At the r2SCAN+U level, SrNi2V2O8 (I41cd) shows an elastic constant (C11) of 174 GPa, an elastic constant (C12) of 72.8 GPa, an elastic constant (C13) of 64.1 GPa, an elastic constant (C33) of 149 GPa, an elastic constant (C44) of 54.9 GPa and an elastic constant (C66) of 49.7 GPa.

At the r²SCAN level, Al1 Pd6 Ta1 (P4/mmm) shows an elastic constant (C11) of 296 GPa, an elastic constant (C12) of 158 GPa, an elastic constant (C13) of 157 GPa, an elastic constant (C33) of 285 GPa, an elastic constant (C44) of 113 GPa and an elastic constant (C66) of 118 GPa.

At the r²SCAN level, Cd1 Cu2 S4 Si1 (I-42m) shows an elastic constant (C11) of 112 GPa, an elastic constant (C12) of 73.3 GPa, an elastic constant (C13) of 66.8 GPa, an elastic constant (C33) of 99.6 GPa, an elastic constant (C44) of 41.8 GPa and an elastic constant (C66) of 44.9 GPa.

At the r2SCAN+U level, F5 Fe1 Sc1 (P2_1/c) shows an elastic constant (C11) of 62.1 GPa, an elastic constant (C12) of 39.7 GPa, an elastic constant (C13) of 8.9 GPa, an elastic constant (C22) of 68.2 GPa, an elastic constant (C23) of 13.4 GPa and an elastic constant (C33) of 83.6 GPa.

At the r²SCAN level, Ga7 In1 O12 (P-1) shows an elastic constant (C44) of 102 GPa, an elastic constant (C55) of 94.3 GPa, an elastic constant (C66) of 66.2 GPa, an elastic constant (C14) of -7.7 GPa, an elastic constant (C15) of 22.9 GPa and an elastic constant (C16) of -24.7 GPa.

At the r2SCAN+rVV10 level, As2 P1 (C2/m) shows an elastic constant (C46) of 12.9 GPa.

At the r²SCAN level, Al8 Ir2 Si1 (C2/m) shows an elastic constant (C46) of -1.1 GPa.

At the r²SCAN level, As1 Hf1 Pt5 (P4/mmm) shows an elastic constant (C11) of 278 GPa, an elastic constant (C12) of 193 GPa, an elastic constant (C13) of 164 GPa, an elastic constant (C33) of 257 GPa, an elastic constant (C44) of 45.6 GPa and an elastic constant (C66) of 97.1 GPa.

At the r²SCAN level, SrPdGeN (P4/nmm) shows an elastic constant (C11) of 138 GPa, an elastic constant (C12) of 77.4 GPa, an elastic constant (C13) of 70.9 GPa, an elastic constant (C33) of 200 GPa, an elastic constant (C44) of 42.1 GPa and an elastic constant (C66) of 67.1 GPa.

At the r²SCAN level, Pd2 Sc3 (P4/mmm) shows an elastic constant (C11) of 150 GPa, an elastic constant (C12) of 71.5 GPa, an elastic constant (C13) of 69.5 GPa, an elastic constant (C33) of 139 GPa, an elastic constant (C44) of 44.8 GPa and an elastic constant (C66) of 37.7 GPa.

According to r²SCAN, Al3 Ir2 Pt1 Zr3 (P-62m) has an elastic constant (C11) of 264 GPa, an elastic constant (C12) of 107 GPa, an elastic constant (C13) of 157 GPa, an elastic constant (C33) of 199 GPa and an elastic constant (C44) of 95.3 GPa.

At the r²SCAN level, Co2 Ge1 Sc2 (C2/c) shows an elastic constant (C46) of 6.5 GPa.

At the r²SCAN level, Ce1 Ir1 O6 Sr2 (P2_1/c) shows an elastic constant (C44) of 50.9 GPa, an elastic constant (C55) of 41.1 GPa, an elastic constant (C66) of 75.8 GPa, an elastic constant (C15) of -1.7 GPa, an elastic constant (C25) of 1.0 GPa and an elastic constant (C35) of 3.2 GPa.

At the r²SCAN level, Ag4Bi2O5 (Pnna) shows an elastic constant (C44) of 19.1 GPa, an elastic constant (C55) of 11.6 GPa and an elastic constant (C66) of 24.0 GPa.

At the r2SCAN+rVV10 level, Br4 Pd4 Te3 (P-1) shows an elastic constant (C11) of 59.2 GPa, an elastic constant (C12) of 13.5 GPa, an elastic constant (C13) of 15.8 GPa, an elastic constant (C22) of 43.6 GPa, an elastic constant (C23) of 11.5 GPa and an elastic constant (C33) of 40.9 GPa.

According to r²SCAN, Zr5Si4 (P63/mcm) has an elastic constant (C11) of 271 GPa, an elastic constant (C12) of 74.6 GPa, an elastic constant (C13) of 72.6 GPa, an elastic constant (C33) of 237 GPa and an elastic constant (C44) of 89.2 GPa.

At the r²SCAN level, Ag2 Ca8 In1 (Cm) shows an elastic constant (C46) of 1.9 GPa.

According to r²SCAN, Au4 Zr1 (I4/m) has an elastic constant (C16) of -1.8 GPa.

According to r²SCAN, N3 Sc2 Ta1 (Pnma) has an elastic constant (C44) of 168 GPa, an elastic constant (C55) of 216 GPa and an elastic constant (C66) of 167 GPa.

According to r²SCAN, LaAg(SeO4)2 (P-1) has an elastic constant (C11) of 118 GPa, an elastic constant (C12) of 48.4 GPa, an elastic constant (C13) of 31.7 GPa, an elastic constant (C22) of 107 GPa, an elastic constant (C23) of 43.1 GPa and an elastic constant (C33) of 92.5 GPa.

According to r²SCAN, Fe2 Si3 Y3 (Cmcm) has an elastic constant (C44) of 60.8 GPa, an elastic constant (C55) of 77.5 GPa and an elastic constant (C66) of 90.7 GPa.

At the r2SCAN+rVV10 level, Cs1 Sb1 Se2 (P2_1/c) shows an elastic constant (C11) of 22.6 GPa, an elastic constant (C12) of 13.9 GPa, an elastic constant (C13) of 11.2 GPa, an elastic constant (C22) of 32.5 GPa, an elastic constant (C23) of 15.3 GPa and an elastic constant (C33) of 47.2 GPa.

At the r2SCAN+rVV10 level, Ag2 In1 Mn1 Se4 (I-4) shows an elastic constant (C16) of -0.5 GPa.

At the r²SCAN level, C40 VGe2 (P6422) shows an elastic constant (C11) of 283 GPa, an elastic constant (C12) of 58.6 GPa, an elastic constant (C13) of 69.5 GPa, an elastic constant (C33) of 347 GPa and an elastic constant (C44) of 111 GPa.

At the r²SCAN level, Mo2 O9 Sb1 Y1 (C2/c) shows an elastic constant (C46) of -0.3 GPa.

At the r²SCAN level, Co2Ni (P-3m1) shows an elastic constant (C11) of 411 GPa, an elastic constant (C12) of 156 GPa, an elastic constant (C13) of 117 GPa, an elastic constant (C33) of 421 GPa, an elastic constant (C44) of 88.4 GPa and an elastic constant (C14) of -43.0 GPa.

At the r²SCAN level, Sm3AuO6 (P-1) shows an elastic constant (C24) of -6.6 GPa, an elastic constant (C25) of -11.2 GPa, an elastic constant (C26) of 10.8 GPa, an elastic constant (C34) of -7.4 GPa, an elastic constant (C35) of -25.5 GPa and an elastic constant (C36) of 1.7 GPa.

At the r²SCAN level, B7 Mo3 Y1 (Pnma) shows an elastic constant (C11) of 553 GPa, an elastic constant (C12) of 100 GPa, an elastic constant (C13) of 167 GPa, an elastic constant (C22) of 588 GPa, an elastic constant (C23) of 129 GPa and an elastic constant (C33) of 449 GPa.

At the r2SCAN+U level, Cu2NiSnO4 (P2/m) shows an elastic constant (C44) of 24.2 GPa, an elastic constant (C55) of 25.2 GPa, an elastic constant (C66) of 63.8 GPa, an elastic constant (C15) of 2.0 GPa, an elastic constant (C25) of -1.2 GPa and an elastic constant (C35) of -2.9 GPa.

At the r²SCAN level, Ir1 P1 Pd1 (P4/nmm) shows an elastic constant (C11) of 273 GPa, an elastic constant (C12) of 174 GPa, an elastic constant (C13) of 112 GPa, an elastic constant (C33) of 331 GPa, an elastic constant (C44) of 35.8 GPa and an elastic constant (C66) of 130 GPa.

According to r²SCAN, Ag6 F8 Pd1 (P-31m) has an elastic constant (C11) of 98.7 GPa, an elastic constant (C12) of 67.2 GPa, an elastic constant (C13) of 52.6 GPa, an elastic constant (C33) of 53.3 GPa, an elastic constant (C44) of 14.0 GPa and an elastic constant (C15) of 3.2 GPa.

According to r²SCAN, Ba3 In4 Rh4 (I-43m) has an elastic constant (C11) of 98.3 GPa, an elastic constant (C12) of 56.8 GPa and an elastic constant (C44) of 31.5 GPa.